compound	space group	system	functional	result
ordered Ga<sub>0.5</sub>Al<sub>0.5</sub>As	P-4m2	-	HSE06@PBE	calculated smallest direct gap 1.884 eV
NaBeP	P6<sub>3</sub>/mmc	temperature: 300	Boltzmann equation in r2SCAN	average lattice thermal conductivity at room temperature from the Boltzmann transport equation with r2SCAN 15.81 W/m·K; smallest principal value of the lattice thermal conductivity tensor at room temperature calculated with the r²SCAN functional 5.32 W/m·K; κ<sub>L</sub>,max/κ<sub>L</sub>,min (r2SCAN, 300 K) 4.0; mode-averaged phonon linewidth normalized by frequency at room temperature with the r2SCAN meta-GGA 0.9 %; off-diagonal share of the lattice thermal conductivity at room temperature from r2SCAN Boltzmann transport 1 %